Simulation summary

## Al1 Ba2 In1 Te5 (space group Cmc2$_{1}$)
r²SCAN+rVV10 results
vibrational free energy F$_{vib}$ at T = 50 K: 19 meV/atom
vibrational free energy F$_{vib}$ at T = 100 K: 10 meV/atom
vibrational free energy F$_{vib}$ at T = 200 K: -20 meV/atom
vibrational free energy F$_{vib}$ at T = 298 K: -63 meV/atom
vibrational free energy F$_{vib}$ at T = 600 K: -237 meV/atom
vibrational free energy F$_{vib}$ at T = 1000 K: -527 meV/atom

## Cs3SbSe3 (space group P213)
r²SCAN+rVV10 results
vibrational free energy F$_{vib}$ at T = 50 K: 13 meV/atom
vibrational free energy F$_{vib}$ at T = 100 K: 2 meV/atom
vibrational free energy F$_{vib}$ at T = 200 K: -35 meV/atom
vibrational free energy F$_{vib}$ at T = 298 K: -85 meV/atom
vibrational free energy F$_{vib}$ at T = 600 K: -280 meV/atom
vibrational free energy F$_{vib}$ at T = 1000 K: -599 meV/atom

## NiIn2S4 (space group Imma)
r²SCAN results
vibrational free energy F$_{vib}$ at T = 50 K: 37 meV/atom
vibrational free energy F$_{vib}$ at T = 100 K: 33 meV/atom
vibrational free energy F$_{vib}$ at T = 200 K: 17 meV/atom
vibrational free energy F$_{vib}$ at T = 298 K: -10 meV/atom
vibrational free energy F$_{vib}$ at T = 600 K: -133 meV/atom
vibrational free energy F$_{vib}$ at T = 1000 K: -356 meV/atom

## manganese phosphorus triselenide (MnPSe$_{3}$) (space group R$\bar{3}$)
r²SCAN+rVV10 results
vibrational free energy F$_{vib}$ at T = 50 K: 34 meV/atom
vibrational free energy F$_{vib}$ at T = 100 K: 29 meV/atom
vibrational free energy F$_{vib}$ at T = 200 K: 9 meV/atom
vibrational free energy F$_{vib}$ at T = 298 K: -22 meV/atom
vibrational free energy F$_{vib}$ at T = 600 K: -159 meV/atom
vibrational free energy F$_{vib}$ at T = 1000 K: -399 meV/atom